First-principles data

Crystal, Symmetry, Theory, Remark, Second-harmonic coefficient (d22) [pm/V], Second-harmonic coefficient (d23) [pm/V], Second-harmonic coefficient (d16) [pm/V], Second-harmonic coefficient (d14) [pm/V]
Na₄MgSi₂Se₆, No. 5, DFT-r2SCAN, signs depend on the cell's orientation, -3.03, 1.54, 0.13, 0.10